DFT results

crystal  symmetry  method  largest atomic moment [μB]  magnetisation [T]  size of the spin polarisation at Fermi level [%]  lead of parallel spins over the best other order [meV per magnetic atom]
CuCd$_{2}$O$_{3}$  Immm, No. 71  r²SCAN  0.50  0.00  0.0  -87.5